First-principles data

* monoclinic YScO₂Se [No. 11], fluorine-for-oxygen substitution (F_{O}), site 2e at 0.97 0.25 0.1, in the growth that favours it most: r²SCAN with HSE06 band edges (remark: further charges may be stable) defect formation energy of the +1 charge state for EF at the valence band edge -2.07 eV, defect formation energy of the 0 charge state for EF at the valence band edge 0.81 eV
* LaMg3Bi3 [R-3], interstitial La, in the growth that favours it most: r²SCAN+rVV10 with HSE06 band edges defect formation energy of the +3 charge state for EF at the valence band edge -1.42 eV, defect formation energy of the +2 charge state for EF at the valence band edge -0.74 eV, defect formation energy of the +1 charge state for EF at the valence band edge 0.07 eV, defect formation energy of the 0 charge state for EF at the valence band edge 1.00 eV
* monoclinic SrCa₄P₈ [No. 12], strontium vacancy (V_{Sr}), in the growth that favours it most: r²SCAN with HSE06 band edges defect formation energy of the -2 charge state for EF at the valence band edge 4.01 eV
* AgZnGaS3 [Cm], Ga on Zn's site, in the growth that favours it most: r²SCAN with HSE06 band edges defect formation energy of the +1 charge state for EF at the valence band edge -0.66 eV, defect formation energy of the 0 charge state for EF at the valence band edge 1.24 eV, defect formation energy of the -1 charge state for EF at the valence band edge 3.33 eV
* monoclinic Rb₃Tl₂I₅ [No. 12], terbium-for-thallium substitution (Tb_{Tl}), in the growth that favours it most: r²SCAN+rVV10 with HSE06 band edges (remark: further charges may be stable) defect formation energy of the +2 charge state for EF at the valence band edge -3.19 eV, defect formation energy of the +1 charge state for EF at the valence band edge -0.23 eV
* trigonal MgZn₂N₂ [No. 164], zinc antisite on the magnesium site (Zn_{Mg}), in equilibrium with the phases into which the crystal would decompose: r²SCAN with HSE06 band edges defect formation energy of the 0 charge state for EF at the valence band edge 0.74 eV
* orthorhombic strontium yttrium oxide (SrY₂O₄) [No. 63], nitrogen-for-oxygen substitution (N_{O}), site 4a at 0 0 0, in the growth that favours it most: r²SCAN with HSE06 band edges defect formation energy of the 0 charge state for EF at the valence band edge 1.74 eV, defect formation energy of the -1 charge state for EF at the valence band edge 3.84 eV
* clinopyroxene magnesium metagermanate, oxygen vacancy (V_{O}), site 8f at 0.12 0.26 0.12, in the growth that favours it most: r²SCAN with HSE06 band edges (remark: further charges may be stable) defect formation energy of the +2 charge state for EF at the valence band edge -2.56 eV, defect formation energy of the +1 charge state for EF at the valence band edge -0.79 eV, defect formation energy of the 0 charge state for EF at the valence band edge 0.85 eV
* ErMoO4Cl [C2/m], Cl on O's site, site 8j at 0.2 0.31 0.15, in the growth that favours it most: r²SCAN with HSE06 band edges (remark: further charges may be stable) defect formation energy of the +1 charge state for EF at the valence band edge -0.79 eV, defect formation energy of the 0 charge state for EF at the valence band edge 1.57 eV
* monoclinic Ba₂SiSe₄ [No. 11], selenium antisite on the silicon site (Se_{Si}), in the growth that favours it most: r²SCAN+rVV10 with HSE06 band edges (remark: further charges may be stable) defect formation energy of the +2 charge state for EF at the valence band edge 0.37 eV, defect formation energy of the +1 charge state for EF at the valence band edge 0.79 eV, defect formation energy of the 0 charge state for EF at the valence band edge 1.22 eV, defect formation energy of the -1 charge state for EF at the valence band edge 2.98 eV, defect formation energy of the -2 charge state for EF at the valence band edge 4.58 eV, defect formation energy of the -3 charge state for EF at the valence band edge 6.87 eV
* InAl3Sb4 [P-43m], Sb vacancy, in the growth that favours it most: r²SCAN+rVV10 with HSE06 band edges (remark: further charges may be stable) defect formation energy of the +3 charge state for EF at the valence band edge 2.90 eV, defect formation energy of the +2 charge state for EF at the valence band edge 2.88 eV, defect formation energy of the +1 charge state for EF at the valence band edge 2.49 eV, defect formation energy of the 0 charge state for EF at the valence band edge 3.07 eV, defect formation energy of the -1 charge state for EF at the valence band edge 3.63 eV, defect formation energy of the -2 charge state for EF at the valence band edge 4.97 eV
* trigonal cesium hexafluorozirconate (Cs₂ZrF₆) [No. 164], strontium-for-cesium substitution (Sr_{Cs}), in the growth that favours it most: r²SCAN with HSE06 band edges (remark: further charges may be stable) defect formation energy of the +1 charge state for EF at the valence band edge -6.00 eV, defect formation energy of the 0 charge state for EF at the valence band edge 1.11 eV, defect formation energy of the -1 charge state for EF at the valence band edge 10.81 eV
* CuInHfS4 [Imma], Hf vacancy, in the growth that favours it most: r²SCAN with HSE06 band edges (remark: further charges may be stable) defect formation energy of the +2 charge state for EF at the valence band edge 1.84 eV, defect formation energy of the +1 charge state for EF at the valence band edge 2.17 eV, defect formation energy of the 0 charge state for EF at the valence band edge 2.59 eV, defect formation energy of the -1 charge state for EF at the valence band edge 4.12 eV, defect formation energy of the -2 charge state for EF at the valence band edge 4.25 eV, defect formation energy of the -3 charge state for EF at the valence band edge 5.48 eV
* monoclinic Al₄(P₂S₆)₃ [No. 5], chlorine-for-sulfur substitution (Cl_{S}), site 4c at 0.08 0.02 0.76, in the growth that favours it most: r²SCAN+rVV10 with HSE06 band edges (remark: further charges may be stable) defect formation energy of the +1 charge state for EF at the valence band edge -0.33 eV, defect formation energy of the 0 charge state for EF at the valence band edge 1.48 eV, defect formation energy of the -1 charge state for EF at the valence band edge 3.28 eV
* AgCuAl2Te4 [I-42m], Mg on Al's site, in the growth that favours it most: r²SCAN+rVV10 with HSE06 band edges (remark: further charges may be stable) defect formation energy of the -1 charge state for EF at the valence band edge 0.62 eV
* CaIn2F8 [C2/m], F vacancy, site 4i at 0.19 0 0.81, in the growth that favours it most: r²SCAN with HSE06 band edges defect formation energy of the +1 charge state for EF at the valence band edge -4.25 eV, defect formation energy of the 0 charge state for EF at the valence band edge 1.45 eV, defect formation energy of the -1 charge state for EF at the valence band edge 7.25 eV